| Formula | Space group | Theory | Remark | Result |
|---|---|---|---|---|
| CuF | F-43m | PBE0 | - | unit cell volume (Z = 4) 115.1 Å³ |
| GeSi6C7 | R3m | DFT (PBE) | - | unit cell volume (hexagonal axes, 42 atoms) 450.8 Å³ |
| cubic RhHg<sub>24</sub>Mg<sub>7</sub>Se<sub>32</sub> | P-43m | r²SCAN+rVV10 | - | unit cell volume 1800 Å³; number of formula units Z 1 |
| monoclinic SrBa<sub>3</sub>H<sub>6</sub>Br<sub>2</sub> | Cm | DFT (PBEsol) | - | unit cell volume 477.7 Å³; number of atoms in the cell 24 |
| trigonal Al<sub>3</sub>Ir<sub>2</sub> | P-3m1 | r2SCAN meta-GGA | - | unit cell volume 77.30 Å³; number of formula units Z 1 |
| monoclinic Mg<sub>8</sub>TeO<sub>32</sub>S<sub>7</sub> | Cm | r²SCAN0 | - | unit cell volume (Z = 2) 1068 Å³ |
| cubic perovskite SrSiO<sub>3</sub> | - | MACE-MPA-0 (machine-learned potential) | - | unit cell volume 50.34 Å³; number of formula units Z 1; volume per atom 10.07 Å³ |
| orthorhombic Ge<sub>2</sub>Sn<sub>2</sub>Si<sub>3</sub>C | Amm2 | GFN1-xTB (tight binding) | - | unit cell volume (16 atoms) 350.0 Å³; volume per atom 21.87 Å³ |
| monoclinic Pt<sub>2</sub>GeSi | P2<sub>1</sub>/m | DFT (PBE) | - | unit cell volume 129.9 Å³; number of atoms in the cell 8 |
| SnSi7 | Amm2 | GFN1-xTB (tight binding) | - | unit cell volume 367.6 Å³; number of atoms in the cell 16; volume per atom 22.97 Å³ |
| monoclinic Sn<sub>3</sub>Zn<sub>2</sub>O<sub>8</sub> | C2/m | r²SCANh | - | unit cell volume 318.5 Å³; number of atoms in the cell 26 |
| tetragonal SnBaN<sub>2</sub> | P4/nmm | r²SCANh | - | unit cell volume (Z = 2) 141.8 Å³ |
| Ca3Ru2Au | P4/mmm | MACE-MPA-0 (machine-learned potential) | - | unit cell volume (Z = 1) 131.8 Å³ |
| AuSnSb | P3m1 | MS0 | - | unit cell volume (Z = 1) 73.36 Å³; volume per atom 24.45 Å³ |
| LaZnSi | Cmcm | HSE06 hybrid DFT | - | unit cell volume 271.0 Å³; number of formula units Z 4 |
| tetragonal RuFeSi<sub>2</sub> | P4/mmm | r2SCAN meta-GGA | - | unit cell volume (Z = 1) 45.44 Å³ |
| cubic CaCs<sub>2</sub>GeBr<sub>6</sub> | Fm-3m | r²SCAN+rVV10 | - | unit cell volume (Z = 4) 1401 Å³ |
| lautarite CaI<sub>2</sub>O<sub>6</sub> | - | r2SCAN meta-GGA | - | unit cell volume (Z = 4) 568.1 Å³ |
| monoclinic Fe<sub>2</sub>ZrScGe<sub>2</sub>C | Cm | r2SCAN meta-GGA | - | unit cell volume 206.4 Å³; number of formula units Z 2; volume per atom 14.74 Å³ |
| tetragonal Al<sub>2</sub>Ga<sub>2</sub>Pd<sub>15</sub>V | P4/mmm | DFT (PBE) | - | unit cell volume 298.2 Å³; number of formula units Z 1 |
| rhombohedral Bi<sub>2</sub>Se<sub>3</sub> | R-3m | DFT (PBEsol) | - | unit cell volume (hexagonal axes, 15 atoms) 424.1 Å³; volume per atom 28.27 Å³ |
| rhombohedral Si<sub>2</sub>GeSn | R3m | PET-MAD-S 1.6 (machine-learned potential) | - | unit cell volume (hexagonal axes, 12 atoms) 289.7 Å³; volume per atom 24.14 Å³ |
| tetragonal AmFr<sub>2</sub>Br<sub>4</sub> | I4/mmm | r²SCAN+rVV10 | - | unit cell volume (Z = 2) 623.0 Å³ |
| hexagonal Ru<sub>3</sub>Sc<sub>3</sub>BP<sub>2</sub> | P-62m | r2SCAN meta-GGA | - | unit cell volume 126.9 Å³; number of formula units Z 1 |
| tetragonal MoWNb<sub>2</sub> | P4/mmm | DFT (PBEsol) | - | unit cell volume (4 atoms) 65.59 Å³; volume per atom 16.40 Å³ |
| MgAl | Imma | DFT (PBEsol) | - | unit cell volume (Z = 8) 304.4 Å³; volume per atom 19.02 Å³ |
| HCrSe2 | Cmcm | DFT (PBEsol) | - | unit cell volume 290.2 Å³; number of formula units Z 4; volume per atom 18.14 Å³ |
| orthorhombic PdSc | Cmmm | CHGNet 0.3.0 (machine-learned potential) | - | unit cell volume 72.79 Å³; number of formula units Z 2; volume per atom 18.20 Å³ |
| antifluorite Mg<sub>2</sub>Si | - | PBEsol, at 300 K with vibrations, on the crystal relaxed again in that | - | unit cell volume (Z = 4) 257.2 Å³ |
| monoclinic ZrHfSe<sub>4</sub> | Pc | MACE-MPA-0+D3(BJ) (machine-learned potential) | - | unit cell volume 265.5 Å³; number of formula units Z 2 |
| D03 Fe<sub>3</sub>Si | - | HSE06 hybrid DFT | doubtful | unit cell volume 190.6 Å³; number of formula units Z 4 |
| tetragonal Ti<sub>2</sub>HfN<sub>3</sub> | I4/mmm | PET-OMAD-S (machine-learned potential) | - | unit cell volume (12 atoms) 121.4 Å³ |